Task: estimate the r2SCAN result for MgGaAl (No. 141).
Answer: formation energy -0.04 eV/atom

Task: estimate the PBEsol result for TiTaRu2 (P4/mmm) (remark: without LO-TO splitting).
Answer: highest optical phonon frequency at Γ 278 cm-1

Q: What does r2SCAN give for GaSbF8 (C2/m)?
A: The formation energy is -2.53 eV/atom.

Task: estimate the LDA (VWN) result for LaAlGe (No. 109) (remark: doubtful).
Answer: N(E) within ~0.2 eV of E_F 0.204 states/eV per atom

Task: estimate the HSE06 result for SrCuSb (No. 194).
Answer: calculated E_g (direct) 0.97 eV

Task: estimate the r2SCAN result for MgRh₂Al (No. 123).
Answer: ρ_calc 7.68 g/cm³, E_compound − E_competing phases -15 meV/atom, cohesive energy E_c 4.94 eV/atom and electronic density of states at the Fermi level N(E_F) 0.27 per eV per atom

Q: What does r²SCAN+rVV10 give for NaCuCO₃ (No. 11)?
A: The cell volume per atom is 11.1 Å3/atom.

Task: estimate the r²SCAN with independent particles and HSE06's gap, at 589 nm result for AlBO₃ (No. 167).
Answer: refractive index n (λ = 589 nm) 1.95

Task: estimate the r²SCAN+rVV10 result for CaSO₄·2H₂O gypsum.
Answer: formation energy -1.75 eV/atom
In experiments on it, the formation enthalpy is -2021.1 kJ/mol for CaSO4(H2O)2 (gypsum, 298 K).

Task: estimate the r2SCAN result for BaCO3 (R3m).
Answer: lattice parameter a 5.366 Å, ρ_calc 4.393 g/cm³, average nearest-neighbour interatomic distance 1.582 Å, shortest O nearest-neighbour distance 1.294 Å and longest O bond length in the first coordination shell 1.294 Å
As measured, BaCO3 (Pnma) has a density of 4.3 g/cm³ (288 K).

Task: estimate the r²SCAN+D4 result for GeBrF (P21/c) (window: 120 400).
Answer: position of the strongest Raman peak between 120 and 400 cm⁻¹ 210 cm-1, dS/dΩ of the strongest Raman line within 120–400 cm⁻¹ 924.3 10⁻⁹ per cm and steradian, total Raman scattering efficiency in the 120–400 cm⁻¹ range (excluding LO modes) 1421.8 10⁻⁹ per cm and steradian, integrated intensity of the strongest Raman peak between 120 and 400 cm⁻¹ relative to the total above 50 cm⁻¹ (LO modes excluded) 35 % and highest Γ-point phonon frequency without LO–TO splitting 426 cm-1

Q: What does r2SCAN give for CaPt5Si3 (C2) (no spin)?
A: The formation energy is -0.70 eV/atom.

Q: What does SCAN give for rock-salt AgI?
A: The formation energy is -0.34 eV/atom.
In experiments on AgI (hexagonal, P63mc), the formation enthalpy is -14.9 kcal/mol.

Q: What does r2SCAN give for Ni₃PdIn₂ (No. 187)?
A: The formation energy is -0.09 eV/atom.

Q: What does r²SCAN+U give for vacancy-ordered double perovskite Cs₂MoCl₆ (No. 225)?
A: The ρ_calc is 3.40 g/cm³ and the E_compound − E_competing phases is -58 meV/atom.

Q: What does a learned potential, quasi-harmonic to first order, on a structure that the potential relaxed and DFT didn't give for Cu₃Ge₄As₇ (No. 5)?
A: The mean linear thermal expansivity at 300 K calculated with a machine-learned force field (MLFF) is 5.9 ppm/K, the mean α_L (ML potential, 300–1000 K) is 6.4 ppm/K, the MLIP-predicted mode-averaged Gruneisen parameter at T = 300 K is 0.75 and the (∂P/∂T)_V at 300 K from a machine-learned interatomic potential is 1.35 MPa/K.